| compound | space group | theory | remark | result |
|---|---|---|---|---|
| NbTaC | P3m1, #156 | WC | - | unit cell volume 41.27 Å³; number of formula units Z 1 |
| SnAl<sub>7</sub> | P4/mmm, #123 | PBEsol | - | unit cell volume 140.9 Å³; number of formula units Z 1 |
| Cd2Hg3Se2Te3 | Imm2 | PBEsol | - | unit-cell volume 642.9 Å³; number of formula units Z 2; volume per atom 32.14 Å³ |
| Zr<sub>3</sub>TiSi<sub>4</sub> | Pm, #6 | PBE | - | unit-cell volume 136.9 Å³; number of atoms in the cell 8 |
| CaW2O7 | Cmc21 | r²SCAN | - | volume of the conventional unit cell 528.4 Å³; number of formula units Z 4 |
| Al<sub>2</sub>SbBi | P-4m2, #115 | MACE-MPA-0 (machine-learned potential) | - | unit cell volume (4 atoms) 125.8 Å³; volume per atom 31.44 Å³ |
| D022 vanadium trialuminide | I4/mmm, #139 | revPBE+D3 | - | unit cell volume (Z = 2) 111.0 Å³; volume per atom 13.87 Å³ |
| SrMgGa4 | P-6m2 | rMS-RPBEl | - | unit cell volume 130.1 Å³; number of atoms in the cell 6; volume per atom 21.68 Å³ |
| CdHfF<sub>6</sub> | R-3, #148 | PBEsol | - | unit-cell volume (hexagonal axes) 441.3 Å³; number of formula units Z 3; volume per atom 18.39 Å³ |
| CsAuO | Cmcm | MACE-MPA-0 (machine-learned potential) | doubtful: it relaxed to a cell whose proportions differ from the given one's by over 8% | unit cell volume (Z = 4) 402.4 Å³ |
| Ge3C | Cm | LDA | - | volume of the unit cell (24 atoms) 389.5 Å³ |
| NiIrSn<sub>2</sub> | Pnnm, #58 | r²SCAN+rVV10 | - | conventional cell volume (8 atoms) 145.8 Å³ |
| NbVN<sub>2</sub> | Imm2, #44 | r²SCAN | - | volume of the unit cell 78.16 Å³; number of formula units Z 2; volume per atom 9.770 Å³ |
| Rb<sub>2</sub>Si<sub>2</sub>Se<sub>5</sub> | C2/c, #15 | PET-OMAD-S (machine-learned potential) | - | volume of the conventional unit cell 2313 Å³; number of formula units Z 8 |
| Ag<sub>5</sub>TiS<sub>4</sub> | P4/mmm, #123 | r²SCAN+rVV10 | - | unit cell volume (10 atoms) 201.6 Å³ |
| BaLa<sub>4</sub>Cr<sub>4</sub>TiO<sub>15</sub> | C2/c, #15 | r²SCAN+U | - | unit-cell volume 1195 Å³; number of formula units Z 4; volume per atom 11.95 Å³ |
| cadmium (Cd) | R-3m, #166 | PET-MAD-S 1.6 (machine-learned potential) | - | volume of the conventional unit cell (hexagonal axes) 66.01 Å³; number of atoms in the cell 3; volume per atom 22.00 Å³ |
| FeNi<sub>2</sub>Cu | P4/mmm, #123 | PBEsol | - | cell volume V (4 atoms) 43.06 Å³ |
| Sc<sub>3</sub>NiSi<sub>3</sub> | C2/m, #12 | PBEsol | - | unit cell volume (Z = 4) 457.2 Å³ |
| Pt<sub>3</sub>AgSn<sub>4</sub> | P-3m1, #164 | r²SCAN | - | cell volume V 337.6 Å³; number of atoms in the cell 16 |
| Rb<sub>3</sub>Tl<sub>2</sub>I<sub>5</sub> | C2/m, #12 | r²SCAN+rVV10 | - | cell volume V 917.8 Å³; number of atoms in the cell 20 |
| Zr<sub>6</sub>MnSn<sub>2</sub> | P-62m, #189 | r²SCAN | - | unit cell volume 193.4 Å³; number of formula units Z 1 |
| ZrPtSe2Te2 | P-3m1 | r²SCAN+rVV10 | - | unit cell volume 152.3 Å³; number of formula units Z 1 |
| tetragonal PtCoNiSi6 | I4mm | PBE | - | volume of the conventional unit cell (Z = 2) 253.1 Å³ |